PET-MAD, in a cluster expansion on structures that the potential relaxed and DFT didn't gives LiIrPtAl (F-43m) (pair: Ir Pt) a proportion of antisites at 1000 K predicted by a cluster expansion of machine learning interatomic potential energies of 50 % and an ordering energy from an MLIP-based cluster expansion of -7 meV per atom.
r2SCAN, with polar phonons by Feynman's polaron predicts that Sr2CaP2 (Cmc21) has a m_p* (large electron polaron) of 0.573 m₀.